DFT (r2SCAN) run on CaLaMgZn in P4mm finished: magnon band width = 206 meV